Calculated properties

Compound	Space group	Case	Method	Result
vanadyl phosphate (VO(PO4))	P4/n, No. 85	-	r²SCAN+rVV10	energy above hull 0.0 meV/atom; cohesive energy 5.72 eV/atom; density 3.51 g/cm³
C30H38N6O2	P-1, No. 2	-	HSE06 hybrid DFT	theoretical least direct gap 1.72 eV; theoretical band gap with spin-orbit coupling 1.66 eV
CaHfAs2	R-3m	-	r2SCAN meta-GGA	interband ε2 (3 eV) 6.2; interband ε2 (5 eV) 12
FeZrAs2	P4/nmm, No. 129	neutral interstitial As (As_i), 32 atoms per supercell, pure elements as reference	PET-OMat-S (machine-learned potential)	formation energy 4.19 eV
CaBePH	P3m1, No. 156	-	r²SCAN shifted to the HSE06 gap	theoretical onset above band gap 1.32 eV; onset of direct absorption at 10 per μm 3.35 eV; direct absorption at 589 nm 0.00 per μm; efficiency of an ideal solar cell 0.5 μm thick by direct absorption 1.7 %
MoO2I2	C2/c, No. 15	under 2 GPa	r²SCAN+rVV10	lowest optical phonon at the zone centre (negative if imaginary) 43.54 cm⁻¹
Ca4InGa2	R-3m, No. 166	-	r2SCAN meta-GGA	width of hyperbolic range 0.00 eV; mean interband ε2 from 800 to 2500 nm 34
BaZn2Sn2O7	I4/mmm	-	r2SCAN meta-GGA	bulk modulus 163 GPa
ZnSb	P-1	-	r²SCAN+rVV10	unscreened plasma energy of free electrons 1.73 eV; least unscreened plasma energy over polarisations 0.91 eV; lowest plasmon 14.08 eV; sunlight absorbed by an opaque piece 54 %; daylight through a 10 nm film 25 %; width of hyperbolic range 0.00 eV
SbAlO3	Cm	-	DFT (PBEsol)	hole mass (harmonic mean over directions) 0.888 m_e; median energy of the optical transitions 6.461 eV
AuCuBr6	P3	-	mBEEF	density of states within about 0.4 eV of the Fermi level 0.628 states/eV per atom
Y2Be2SiO7	C2/c, No. 15	-	HSE06 hybrid DFT	theoretical least direct gap 5.85 eV
VNi2Pd	I4/mmm	-	r²SCAN with spin–orbit coupling	orbital moments (spins along [110], V) -0.008 μB; orbital moments (spins along [110], Pd) 0.005 μB; orbital moments (spins along c, Pd) 0.002 μB
RhCo6	C2/m, No. 12	+1.5% equibiaxial strain in (001)	r2SCAN meta-GGA	volume 11.7 Å³/atom
CaLaCu2Ga2	P-3m1, No. 164	-	r2SCAN meta-GGA	interband ε2 (3 eV) 7.1; interband ε2 (5 eV) 6.4
MgTiN2	P2/c, No. 13	-	r2SCAN meta-GGA	net magnetic moment 0.00 μB/atom